DFT results

LaCoBr (P-3m1), double counting: following, kelvin: 600 by PBEsol+DMFT at 600 K, paramagnetic → paramagnet's gap by DMFT 0.0 eV, mass enhancement by DMFT 1.6, electronic heat capacity coefficient γ by DMFT, per formula unit 14.2 mJ/(mol K²), paramagnet's largest lasting local moment along one axis by DMFT 0.3 μB, largest instantaneous local moment along one axis by DMFT 1.45 μB
Fe4B (No. 127), j: 0.4, double counting: fixed, kelvin: 600 by PBEsol+DMFT at 600 K with J = 0.4 eV and a fixed double counting, paramagnetic → paramagnet's gap by DMFT 0.0 eV, paramagnet's largest lasting local moment along one axis by DMFT 1.4 μB, largest instantaneous local moment along one axis by DMFT 2.03 μB
VS (No. 194), double counting: following, kelvin: 600 by PBEsol+DMFT at 600 K, paramagnetic → paramagnet's gap by DMFT 0.4 eV, paramagnet's largest lasting local moment along one axis by DMFT 2.8 μB, largest instantaneous local moment along one axis by DMFT 2.96 μB
AcCoBr (No. 164), double counting: following, kelvin: 600 by PBEsol+DMFT at 600 K, paramagnetic → paramagnet's gap by DMFT 0.0 eV, mass enhancement by DMFT 1.7, electronic heat capacity coefficient γ by DMFT, per formula unit 13.4 mJ/(mol K²), paramagnet's largest lasting local moment along one axis by DMFT 0.4 μB, largest instantaneous local moment along one axis by DMFT 1.44 μB
double perovskite Nd2NiRuO6, double counting: following, kelvin: 1200 by PBEsol+DMFT at 1200 K, paramagnetic (remark: 4f levels left out; 4f moments left out) → paramagnet's gap by DMFT 0.7 eV, paramagnet's largest lasting local moment along one axis by DMFT 1.8 μB, largest instantaneous local moment along one axis by DMFT 2.03 μB
CaFeB (P4/nmm) by PBEsol+DMFT at 600 K with a fixed double counting, paramagnetic → paramagnet's gap by DMFT 0.0 eV, mass enhancement by DMFT 1.6, electronic heat capacity coefficient γ by DMFT, per formula unit 19.6 mJ/(mol K²), largest instantaneous local moment along one axis by DMFT 1.75 μB, paramagnet's largest lasting local moment along one axis by DMFT 0.5 μB
Mo2Cr3Si (No. 194), double counting: fixed, kelvin: 600 by PBEsol+DMFT at 600 K with a fixed double counting, paramagnetic → paramagnet's gap by DMFT 0.0 eV, mass enhancement by DMFT 1.2, electronic heat capacity coefficient γ by DMFT, per formula unit 16.1 mJ/(mol K²), paramagnet's largest lasting local moment along one axis by DMFT 0.2 μB, largest instantaneous local moment along one axis by DMFT 1.93 μB
K2Cr3SbO8 (C2/m), double counting: following, kelvin: 600 by PBEsol+DMFT at 600 K, paramagnetic → paramagnet's gap by DMFT 2.5 eV, paramagnet's largest lasting local moment along one axis by DMFT 2.9 μB, largest instantaneous local moment along one axis by DMFT 3.07 μB
Na3Mn2Sn2 (No. 191), double counting: fixed, kelvin: 600 by PBEsol+DMFT at 600 K with a fixed double counting, paramagnetic → paramagnet's gap by DMFT 0.0 eV, paramagnet's largest lasting local moment along one axis by DMFT 4.3 μB, largest instantaneous local moment along one axis by DMFT 4.33 μB
Mn8Al7Si9 (No. 99), double counting: fixed, kelvin: 600 by PBEsol+DMFT at 600 K with a fixed double counting, paramagnetic → paramagnet's gap by DMFT 0.0 eV, mass enhancement by DMFT 1.4, electronic heat capacity coefficient γ by DMFT, per formula unit 29.5 mJ/(mol K²), paramagnet's largest lasting local moment along one axis by DMFT 0.3 μB, largest instantaneous local moment along one axis by DMFT 1.78 μB
VO (No. 59), double counting: following, kelvin: 600 by PBEsol+DMFT at 600 K, paramagnetic → paramagnet's gap by DMFT 2.3 eV, paramagnet's largest lasting local moment along one axis by DMFT 2.8 μB, largest instantaneous local moment along one axis by DMFT 2.94 μB
Fe2VAl (No. 225), double counting: fixed, kelvin: 600 by PBEsol+DMFT at 600 K with a fixed double counting, paramagnetic → paramagnet's gap by DMFT 0.0 eV, paramagnet's largest lasting local moment along one axis by DMFT 0.0 μB, largest instantaneous local moment along one axis by DMFT 1.75 μB
KMnGa2As (No. 129), double counting: fixed, kelvin: 600 by PBEsol+DMFT at 600 K with a fixed double counting, paramagnetic → paramagnet's gap by DMFT 0.0 eV, paramagnet's largest lasting local moment along one axis by DMFT 3.8 μB, largest instantaneous local moment along one axis by DMFT 3.93 μB
LaPdO3 (No. 148), double counting: following, kelvin: 600 by PBEsol+DMFT at 600 K, paramagnetic → paramagnet's gap by DMFT 0.0 eV, mass enhancement by DMFT 2.0, electronic heat capacity coefficient γ by DMFT, per formula unit 23.4 mJ/(mol K²), paramagnet's largest lasting local moment along one axis by DMFT 0.6 μB, largest instantaneous local moment along one axis by DMFT 1.27 μB
MnTcO3 (No. 148), double counting: following, kelvin: 600 by PBEsol+DMFT at 600 K, paramagnetic → paramagnet's gap by DMFT 1.4 eV, paramagnet's largest lasting local moment along one axis by DMFT 4.8 μB, largest instantaneous local moment along one axis by DMFT 4.81 μB
ScTiCo2 (No. 225), double counting: fixed, kelvin: 600 by PBEsol+DMFT at 600 K with a fixed double counting, paramagnetic → paramagnet's gap by DMFT 0.0 eV, mass enhancement by DMFT 1.6, electronic heat capacity coefficient γ by DMFT, per formula unit 18.2 mJ/(mol K²), paramagnet's largest lasting local moment along one axis by DMFT 0.4 μB, largest instantaneous local moment along one axis by DMFT 1.62 μB
NaCo4O8 (No. 87), double counting: following, kelvin: 600 by PBEsol+DMFT at 600 K, paramagnetic → paramagnet's gap by DMFT 0.0 eV, mass enhancement by DMFT 1.9, electronic heat capacity coefficient γ by DMFT, per formula unit 97.6 mJ/(mol K²), paramagnet's largest lasting local moment along one axis by DMFT 0.5 μB, largest instantaneous local moment along one axis by DMFT 1.46 μB
VO2 (No. 60), double counting: fixed, kelvin: 600 by PBEsol+DMFT at 600 K with a fixed double counting, paramagnetic → paramagnet's gap by DMFT 0.0 eV, mass enhancement by DMFT 2.0, electronic heat capacity coefficient γ by DMFT, per formula unit 15.6 mJ/(mol K²), paramagnet's largest lasting local moment along one axis by DMFT 0.6 μB, largest instantaneous local moment along one axis by DMFT 1.62 μB; vs experimental value: VO2 (P21/c): band gap = 0.6 eV
Ni3O4 (Fd-3m), double counting: following, kelvin: 600 by PBEsol+DMFT at 600 K, paramagnetic → paramagnet's gap by DMFT 3.3 eV, paramagnet's largest lasting local moment along one axis by DMFT 3.8 μB, largest instantaneous local moment along one axis by DMFT 3.80 μB
NiPt2Zn (No. 139), double counting: fixed, kelvin: 600 by PBEsol+DMFT at 600 K with a fixed double counting, paramagnetic → paramagnet's gap by DMFT 0.0 eV, mass enhancement by DMFT 1.8, electronic heat capacity coefficient γ by DMFT, per formula unit 25.8 mJ/(mol K²), paramagnet's largest lasting local moment along one axis by DMFT 0.5 μB, largest instantaneous local moment along one axis by DMFT 1.04 μB
V3Te (No. 223), double counting: fixed, kelvin: 600 by PBEsol+DMFT at 600 K with a fixed double counting, paramagnetic → paramagnet's gap by DMFT 0.0 eV, mass enhancement by DMFT 1.3, electronic heat capacity coefficient γ by DMFT, per formula unit 7.8 mJ/(mol K²), paramagnet's largest lasting local moment along one axis by DMFT 0.1 μB, largest instantaneous local moment along one axis by DMFT 1.89 μB
KCo2O4 (C2/m), double counting: following, kelvin: 600 by PBEsol+DMFT at 600 K, paramagnetic → paramagnet's gap by DMFT 0.0 eV, mass enhancement by DMFT 1.7, electronic heat capacity coefficient γ by DMFT, per formula unit 23.5 mJ/(mol K²), paramagnet's largest lasting local moment along one axis by DMFT 0.5 μB, largest instantaneous local moment along one axis by DMFT 1.33 μB
Ni4Sb (No. 87), double counting: fixed, kelvin: 600 by PBEsol+DMFT at 600 K with a fixed double counting, paramagnetic → paramagnet's gap by DMFT 0.0 eV, mass enhancement by DMFT 1.6, electronic heat capacity coefficient γ by DMFT, per formula unit 14.5 mJ/(mol K²), paramagnet's largest lasting local moment along one axis by DMFT 0.1 μB, largest instantaneous local moment along one axis by DMFT 0.98 μB
NiPO4 (No. 15), double counting: following, kelvin: 600 by PBEsol+DMFT at 600 K with no U on the anions, paramagnetic → paramagnet's gap by DMFT 0.0 eV, paramagnet's largest lasting local moment along one axis by DMFT 1.0 μB, largest instantaneous local moment along one axis by DMFT 1.44 μB
Fe(OH)Cl2·H2O (P1), double counting: following, kelvin: 600 by PBEsol+DMFT at 600 K, paramagnetic → paramagnet's gap by DMFT 4.1 eV, paramagnet's largest lasting local moment along one axis by DMFT 4.7 μB, largest instantaneous local moment along one axis by DMFT 4.75 μB
TiV2P2S (No. 194), double counting: fixed, kelvin: 600 by PBEsol+DMFT at 600 K with a fixed double counting, paramagnetic → paramagnet's gap by DMFT 0.0 eV, paramagnet's largest lasting local moment along one axis by DMFT 1.8 μB, largest instantaneous local moment along one axis by DMFT 2.43 μB
La2Co7 (R-3m), u: 6.6, double counting: fixed, kelvin: 600 by PBEsol+DMFT at 600 K with U = 6.6 eV and a fixed double counting, paramagnetic → paramagnet's gap by DMFT 0.0 eV, mass enhancement by DMFT 2.0, electronic heat capacity coefficient γ by DMFT, per formula unit 89.6 mJ/(mol K²), paramagnet's largest lasting local moment along one axis by DMFT 0.8 μB, largest instantaneous local moment along one axis by DMFT 1.59 μB
RbMn4AsSe3 (No. 38), double counting: following, kelvin: 600 by PBEsol+DMFT at 600 K, paramagnetic → paramagnet's gap by DMFT 2.0 eV, paramagnet's largest lasting local moment along one axis by DMFT 4.7 μB, largest instantaneous local moment along one axis by DMFT 4.70 μB
NaNiCo2O6 (No. 12), double counting: following, kelvin: 600 by PBEsol+DMFT at 600 K, paramagnetic → paramagnet's gap by DMFT 0.0 eV, mass enhancement by DMFT 1.9, electronic heat capacity coefficient γ by DMFT, per formula unit 66.7 mJ/(mol K²), paramagnet's largest lasting local moment along one axis by DMFT 0.5 μB, largest instantaneous local moment along one axis by DMFT 1.38 μB
Fe7PtN (No. 119), double counting: fixed, kelvin: 600 by PBEsol+DMFT at 600 K with a fixed double counting, paramagnetic → paramagnet's gap by DMFT 0.0 eV, paramagnet's largest lasting local moment along one axis by DMFT 2.7 μB, largest instantaneous local moment along one axis by DMFT 2.85 μB
V2Mn4AlAs (No. 123), double counting: fixed, kelvin: 600 by PBEsol+DMFT at 600 K with a fixed double counting, paramagnetic → paramagnet's gap by DMFT 0.0 eV, mass enhancement by DMFT 2.4, electronic heat capacity coefficient γ by DMFT, per formula unit 53.4 mJ/(mol K²), paramagnet's largest lasting local moment along one axis by DMFT 1.2 μB, largest instantaneous local moment along one axis by DMFT 2.37 μB
NiPd (No. 129) by PBEsol+DMFT at 600 K with a fixed double counting, paramagnetic → paramagnet's gap by DMFT 0.0 eV, mass enhancement by DMFT 2.1, electronic heat capacity coefficient γ by DMFT, per formula unit 28.4 mJ/(mol K²), largest instantaneous local moment along one axis by DMFT 1.07 μB, paramagnet's largest lasting local moment along one axis by DMFT 0.5 μB